At the PBEsol+DMFT level, a (001)-oriented slab of NiHfAs₂ (thickness ≈ 13 Å, indices referred to the ordered cell) shows a largest lasting magnetic moment of any d shell in the paramagnetic regime of 0.098 μ_B, a largest equal-time local magnetic moment of any d shell of 1.010 μ_B and a quasiparticle mass enhancement of 1.114.